Calculated properties

compound	space group	case	theory	result
Lu2Zr2O7	C2/m	-	HSE	calculated band gap 5.8 eV
Sc3MgZn4	I4/mmm	-	r²SCAN	shear modulus 50.3 GPa; Young's modulus 124 GPa; Poisson ratio 0.23; density 4.86 g/cm³; hydrostatic bulk modulus 77.0 GPa; universal anisotropy index 1.1
Ru₂SeS₃	R-3, #148	temperature: 600, bands: hse06, carriers: electrons, doping: 19	phonons at Γ and the response to a field (r2SCAN+rVV10)	static permittivity, as AMSET was given it 18.6; polar phonon's effective energy 43 meV
IrSbSe4	C2/m	-	r2SCAN+rVV10	highest phonon frequency 245 cm-1; highest longitudinal phonon frequency at gamma 243 cm-1; mean phonon frequency 161 cm-1; Debye temperature of the mean phonon frequency 308 K; widest phonon gap 0 cm-1; zero point energy 29.9 meV/atom
Ga₃AlP₃N	R3m, #160	-	HSE	calculated band gap 0.8 eV
SrCa₃Pt	Cm, #8	-	r²SCAN	states at the Fermi level 0.54 per eV per atom
La₂CdO₂S₂	P4₂/nmc, #137	-	r²SCAN	electrons per atom (filled shells, La 5d) 1.3; band centre from the valence band top (filled shells, La 5d) -2.69 eV; electrons per atom (filled shells, La 4f) 0.2; band centre from the valence band top (filled shells, La 4f) -1.80 eV; electrons per atom (filled shells, Cd 4d) 10; band centre from the valence band top (filled shells, Cd 4d) -7.67 eV
Ca₂MoSeO₈	I-4, #82	+5.4% shear, axes [110] and [001]	HSE	mean distance to the nearest neighbour 1.819 Å; shortest distance from Mo to its first shell of neighbours 1.760 Å; longest distance from Mo to its first shell of neighbours 1.768 Å